Within DFT (r2SCAN), MoCoN$_{2}$ (P6$_{3}$/mmc, #194) is found to have a formation energy per atom of -0.25 eV/atom.
Fe2AlGe (Fm-3m) was studied in DFT (r2SCAN), where its formation energy per atom equals 0.03 eV/atom.
niobium indium carbide (R$\bar{3}$m, #166) was studied in DFT (PBEsol), where its formation energy per atom equals -0.45 eV/atom.
In$_{2}$IrLa (Cmcm, #63) was studied in DFT (LDA) (remark: doubtful: it includes the strain energy of another functional's geometry), where its formation energy per atom equals -0.60 eV/atom.
GeSb$_{2}$Se$_{6}$ (Cm, #8) was studied in r²SCAN+rVV10, where its formation energy per atom equals -0.22 eV/atom.
Within r²SCAN+rVV10, Lu$_{2}$PoS$_{2}$ (Immm, #71) is found to have a formation energy per atom of -1.94 eV/atom.
Sn$_{2}$IrLa (Cmcm, #63) was studied in DFT (r2SCAN), where its formation energy per atom equals -0.74 eV/atom.
FeTh8S17 (C2/m) was studied in DFT (r2SCAN), where its formation energy per atom equals -2.17 eV/atom.